r²SCAN+rVV10 with HSE06 band edges gives interstitial O in ZnMoTeO6 (P21212) (in the growth that favours it most) a formation energy with Fermi level at valence band top (charge 0) of 2.44 eV, a formation energy with Fermi level at valence band top (charge -1) of 5.20 eV and a formation energy with Fermi level at valence band top (charge -2) of 7.14 eV.

TASK gives orthorhombic CoScC₂ (Amm2) a density of states within about 0.4 eV of the Fermi level of 0.376 states/eV per atom.

r²SCAN+rVV10 with HSE06 band edges gives the cubic CoSi₂(111)/SnSe(100) [Pnma] interface (remark: this method failed a lab check: a barrier's change between two metals on one substrate) an electron barrier of 0.66 eV and a hole barrier of 0.32 eV.

DD-RSH-CAM gives the titanium self-interstitial (Tiᵢ) in monoclinic TiGa₄O₈ (C2/m) a transition level above valence band (+3/+2) of 4.54 eV and a transition level below conduction band (+3/+2) of 1.31 eV.

r²SCAN+rVV10 gives monoclinic C₁₁H₉N₃O₂S (P2₁) a mean Bader basin volume (C) of 10.8 Å³, a mean Bader basin volume (H) of 6.0 Å³, a mean Bader basin volume (O) of 15.3 Å³, a mean Bader basin volume (N) of 11.4 Å³ and a mean Bader basin volume (S) of 25.9 Å³.

HSE06 predicts that monoclinic NdCeNa₂Se₄ (P2/m) (remark: 4f levels left out) has a calculated band gap of 2.66 eV.

r²SCAN with HSE06 band edges gives Ba on La's site in BaLa2ZnO5 (I4/mcm) (remark: further charges may be stable) an emission width at 300 K (electron capture at charge 0) of 0.59 eV.

r2SCAN predicts that cubic Ni₇Si (Fm3̄m) (+1.2% uniaxial strain along [111]) has a density of states within about 0.2 eV of the Fermi level of 0.907 states/eV per atom, a spin polarisation near the Fermi level of -59.31 % and a largest spin moment on one atom of 0.793 μB.

r2SCAN predicts that hexagonal Al₉Ru₂Sr (P6/mmm) has a bulk modulus of 82 GPa.

r2SCAN gives trigonal Zn₆NiK₂ (P321) a density of 3.77 g/cm³, an energy above competing phases of 56 meV/atom, a cohesive energy of 1.76 eV/atom and a states at Fermi level of 0.42 per eV per atom.

PBEsol+DMFT gives cubic FeZr₃O (Pm3̄m) (on the lattice of Zr3TiO) a largest lasting moment of a d shell in the paramagnet of 2.462 μB and a largest instantaneous moment of a d shell of 2.720 μB.

HSE06 gives a pair made of a silicon-for-hafnium substitution and a carbon-for-oxygen substitution (Si_{Hf}–C_{O}) in monoclinic HfO₂ (remark: C_O–Si_Hf(+6) has rearranged away from the named sites; C_O–Si_Hf(+6) may not be converged; shallow levels aren't counted) a highest stable charge of 6 e.

r2SCAN gives cubic AlCuNiSc (F4̄3m) a shear modulus of 55 GPa and a Young's modulus of 144 GPa.

r2SCAN gives tetragonal Ru₃NbHf₂ (P4/mmm) a calculated band gap with spin-orbit coupling of 0.00 eV.

r²SCAN+U+rVV10 gives ZrVI6 (P-31m) an electron mass (in the ab plane) of 14 m_e and an electron mass (along c) of 0.95 m_e.

TASK gives triclinic Ga₂Al₄AsP₅ (P1) an onset of strong absorption (10 per μm) of 3.846 eV, a reflectance at 589 nm of 22.60 %, a refractive index at 589 nm of 2.812, an extinction coefficient at 589 nm of 0.000, a refractive index at 193 nm of 2.380 and an extinction coefficient at 193 nm of 2.964.

r2SCAN predicts that orthorhombic Sc₂BaTe₄ (Cmcm) has a volume of 32.5 Å³/atom.

r²SCAN+rVV10 shifted to the HSE06 gap gives rhombohedral Tl₂TiB₂O₆ (R3̄m) a refractive index at 589 nm (across c) of 2.27 and a refractive index at 589 nm (along c) of 2.14.

r²SCAN+rVV10 gives monoclinic C₆H₆N₂S (P2₁/c) an electrons per atom (filled shells, C 2p) of 2.7, a band centre from the valence band top (filled shells, C 2p) of -5.38 eV, an electrons per atom (filled shells, H 1s) of 0.6, a band centre from the valence band top (filled shells, H 1s) of -6.66 eV, an electrons per atom (filled shells, N 2p) of 3.8 and a band centre from the valence band top (filled shells, N 2p) of -5.07 eV.

PBEsol gives Fe substituting for Ti (site 1 of 2) in HfTi5Nb2N8 (I4/mmm) (10% Fe) a density of states within about 0.4 eV of the Fermi level of 0.453 states/eV per atom, a spin polarisation near the Fermi level of -3.99 %, a net spin moment of the cell of 3.303 μB and a largest spin moment on one atom of 2.959 μB.

r2SCAN gives rhombohedral PdBi₂CaO₆ (R3) a static dielectric constant of 40.8.

r2SCAN gives BaMg2NiGa (P4/mmm) a log moment slope with log volume of 0.62 and a hydrostatic bulk modulus of 46.9 GPa.

r2SCAN gives tetragonal AuKC₂ (P4/mmm) an electrons per atom (filled shells, K 3p) of 6.0, a band centre from the valence band top (filled shells, K 3p) of -12.71 eV, an electrons per atom (filled shells, Au 5d) of 9.5, a band centre from the valence band top (filled shells, Au 5d) of -2.81 eV, an electrons per atom (filled shells, C 2p) of 3.3 and a band centre from the valence band top (filled shells, C 2p) of -2.97 eV.

r2SCAN gives monoclinic BaCuTe₂O₆ (C2/c) a mean phonon frequency (Ba) of 87 cm-1, a mean phonon frequency (Cu) of 212 cm-1, a mean phonon frequency (Te) of 176 cm-1 and a mean phonon frequency (O) of 405 cm-1.